Calculated properties

Cd2AsCl2 [P2_1/c], arsenic vacancy (V_As), in the growth regime where the defect forms most readily by r²SCAN+rVV10 with HSE06 band edges → defect formation energy ΔH_D,q (q = -1, E_F = E_V) 2.72 eV, defect formation energy ΔH_D,q (q = -2, E_F = E_V) 4.61 eV, defect formation energy ΔH_D,q (q = -3, E_F = E_V) 6.44 eV
fergusonite holmium tantalate [C2/c], tantalum self-interstitial (Ta_i), in the growth regime where the defect forms most readily by r²SCAN with HSE06 band edges → defect formation energy ΔH_D,q (q = -1, E_F = E_V) 9.71 eV
Al4GeO8 [C2/m], substitutional fluorine impurity at the oxygen site (F_O), most favourable growth environment for this defect, position 4i, (x, y, z) = (0.17, 0, 0.22) by r²SCAN with HSE06 band edges → defect formation energy ΔH_D,q (q = +1, E_F = E_V) -2.29 eV, defect formation energy ΔH_D,q (q = 0, E_F = E_V) 2.84 eV, defect formation energy ΔH_D,q (q = -1, E_F = E_V) 7.69 eV
CsN2H5 [Pnma], nitrogen vacancy (V_N), 4c site (0.49, 0.25, 0.74), in equilibrium with the host's decomposition products by r²SCAN with HSE06 band edges (remark: further charges may be stable) → defect formation energy ΔH_D,q (q = +1, E_F = E_V) -1.86 eV, defect formation energy ΔH_D,q (q = 0, E_F = E_V) 1.95 eV
smithsonite (zinc carbonate) [R-3c], substitutional chlorine impurity at the oxygen site (Cl_O), in the growth regime where the defect forms most readily by r²SCAN with HSE06 band edges → defect formation energy ΔH_D,q (q = +1, E_F = E_V) 0.37 eV, defect formation energy ΔH_D,q (q = 0, E_F = E_V) 4.44 eV, defect formation energy ΔH_D,q (q = -1, E_F = E_V) 8.16 eV
wurtzite AlN [P63mc], interstitial Au, in the growth that favours it most by r²SCAN with HSE06 band edges (remark: further charges may be stable) → defect formation energy ΔH_D,q (q = +4, E_F = E_V) 5.28 eV, defect formation energy ΔH_D,q (q = +3, E_F = E_V) 5.13 eV, defect formation energy ΔH_D,q (q = -3, E_F = E_V) 26.51 eV
ordered Ba0.25Sr0.75F2 [Pm-3m], fluorine self-interstitial (F_i), in the growth regime where the defect forms most readily by r²SCAN with HSE06 band edges → defect formation energy ΔH_D,q (q = +1, E_F = E_V) 1.09 eV, defect formation energy ΔH_D,q (q = 0, E_F = E_V) 1.45 eV, defect formation energy ΔH_D,q (q = -1, E_F = E_V) 3.11 eV
CdHgTeSe [R3m], substitutional lanthanum impurity at the mercury site (La_Hg), in the growth regime where the defect forms most readily by r²SCAN+rVV10 with HSE06 band edges → defect formation energy ΔH_D,q (q = +1, E_F = E_V) 1.11 eV, defect formation energy ΔH_D,q (q = 0, E_F = E_V) 1.51 eV
K3B6O10Br [R3m], bromine self-interstitial (Br_i), in the growth regime where the defect forms most readily by r²SCAN with HSE06 band edges → defect formation energy ΔH_D,q (q = +1, E_F = E_V) 1.06 eV, defect formation energy ΔH_D,q (q = 0, E_F = E_V) 3.08 eV, defect formation energy ΔH_D,q (q = -1, E_F = E_V) 6.05 eV
Ag2Ga2Se3S [C2], Ag vacancy, in the growth that favours it most by r²SCAN with HSE06 band edges → defect formation energy ΔH_D,q (q = 0, E_F = E_V) 0.82 eV, defect formation energy ΔH_D,q (q = -1, E_F = E_V) 0.88 eV
Ag2SnTe2Se [Cmc21], Sn vacancy, in the growth that favours it most by r²SCAN+rVV10 with HSE06 band edges → defect formation energy ΔH_D,q (q = 0, E_F = E_V) 0.96 eV, defect formation energy ΔH_D,q (q = -1, E_F = E_V) 1.35 eV, defect formation energy ΔH_D,q (q = -2, E_F = E_V) 2.12 eV
YBS3O12 [C2/c], substitutional beryllium impurity at the boron site (Be_B), in the growth regime where the defect forms most readily by r²SCAN with HSE06 band edges (remark: further charges may be stable) → defect formation energy ΔH_D,q (q = 0, E_F = E_V) 1.05 eV, defect formation energy ΔH_D,q (q = -1, E_F = E_V) 2.96 eV
Ti2In2O7 [C2/m], titanium antisite on the indium site (Ti_In), in the growth regime where the defect forms most readily by r²SCAN with HSE06 band edges (remark: further charges may be stable) → defect formation energy ΔH_D,q (q = +1, E_F = E_V) -3.12 eV, defect formation energy ΔH_D,q (q = 0, E_F = E_V) 0.82 eV, defect formation energy ΔH_D,q (q = -1, E_F = E_V) 6.57 eV
Ga5P3Se3 [Pmm2], phosphorus self-interstitial (P_i), in the growth regime where the defect forms most readily by r²SCAN with HSE06 band edges (remark: further charges may be stable) → defect formation energy ΔH_D,q (q = +1, E_F = E_V) 2.01 eV, defect formation energy ΔH_D,q (q = 0, E_F = E_V) 2.88 eV, defect formation energy ΔH_D,q (q = -1, E_F = E_V) 3.60 eV
V4Bi6CaO20 [P-1], substitutional fluorine impurity at the oxygen site (F_O), most favourable growth environment for this defect, position 2i, (x, y, z) = (0.25, 0.19, 0.76) by r²SCAN with HSE06 band edges → defect formation energy ΔH_D,q (q = +1, E_F = E_V) -1.77 eV, defect formation energy ΔH_D,q (q = 0, E_F = E_V) 1.14 eV
PZT 40/60 [Pmm2], titanium vacancy (V_Ti), Wyckoff position 2h (0.5, 0.31, 0.45), at the chemical potential limit most favourable to the defect by r²SCAN with HSE06 band edges → defect formation energy ΔH_D,q (q = +1, E_F = E_V) 3.82 eV, defect formation energy ΔH_D,q (q = 0, E_F = E_V) 4.27 eV, defect formation energy ΔH_D,q (q = -1, E_F = E_V) 5.09 eV, defect formation energy ΔH_D,q (q = -2, E_F = E_V) 5.86 eV, defect formation energy ΔH_D,q (q = -4, E_F = E_V) 6.82 eV
Sr4As2O [I4/mmm], La on Sr's site, site 4c at 0 0.5 0, in the growth that favours it most by r²SCAN+rVV10 with HSE06 band edges → defect formation energy ΔH_D,q (q = +1, E_F = E_V) -1.37 eV, defect formation energy ΔH_D,q (q = 0, E_F = E_V) 0.45 eV
dicalcium hexaborate [P2_1/c], calcium self-interstitial (Ca_i), in the growth regime where the defect forms most readily by r²SCAN with HSE06 band edges → defect formation energy ΔH_D,q (q = +2, E_F = E_V) -4.72 eV, defect formation energy ΔH_D,q (q = 0, E_F = E_V) 5.71 eV, defect formation energy ΔH_D,q (q = -1, E_F = E_V) 12.00 eV
monoclinic dysprosia [C2/m], substitutional calcium impurity at the dysprosium site (Ca_Dy), most favourable growth environment for this defect, position 4i, (x, y, z) = (0.47, 0, 0.19) by r²SCAN with HSE06 band edges → defect formation energy ΔH_D,q (q = +1, E_F = E_V) 1.27 eV, defect formation energy ΔH_D,q (q = 0, E_F = E_V) 1.37 eV, defect formation energy ΔH_D,q (q = -1, E_F = E_V) 2.41 eV
B1 strontium selenide, substitutional bromine impurity at the selenium site (Br_Se), in the growth regime where the defect forms most readily by r²SCAN+rVV10 with HSE06 band edges (remark: further charges may be stable) → defect formation energy ΔH_D,q (q = +1, E_F = E_V) -2.88 eV, defect formation energy ΔH_D,q (q = 0, E_F = E_V) 0.14 eV
BeK4P2 [R-3m], substitutional gallium impurity at the beryllium site (Ga_Be), in the growth regime where the defect forms most readily by r²SCAN+rVV10 with HSE06 band edges (remark: further charges may be stable) → defect formation energy ΔH_D,q (q = +1, E_F = E_V) -0.66 eV, defect formation energy ΔH_D,q (q = -1, E_F = E_V) 2.70 eV
zinc sulphide [P3m1], hydrogen in an interstitial position (H_i), in the growth regime where the defect forms most readily by r²SCAN with HSE06 band edges → defect formation energy ΔH_D,q (q = +1, E_F = E_V) 0.41 eV, defect formation energy ΔH_D,q (q = 0, E_F = E_V) 2.99 eV, defect formation energy ΔH_D,q (q = -1, E_F = E_V) 4.71 eV
Cu3PSe3S [Cm], As on Se's site, site 2a at 0.16 0 0.76, in the growth that favours it most by r²SCAN with HSE06 band edges → defect formation energy ΔH_D,q (q = 0, E_F = E_V) 1.25 eV, defect formation energy ΔH_D,q (q = -1, E_F = E_V) 1.41 eV
sinoite (disilicon dinitride oxide), substitutional lanthanum impurity at the silicon site (La_Si), in the growth regime where the defect forms most readily by r²SCAN with HSE06 band edges (remark: further charges may be stable) → defect formation energy ΔH_D,q (q = 0, E_F = E_V) 6.30 eV, defect formation energy ΔH_D,q (q = -1, E_F = E_V) 8.36 eV, defect formation energy ΔH_D,q (q = -2, E_F = E_V) 15.43 eV